Simulation summary

Q: What does r2SCAN give for ZrRuPtZn (#216)?
A: The CIE 1976 lightness is 73, the redness (a*) is 3, the b* value is -3 and the chroma in the CIE L*a*b* colour space is 4.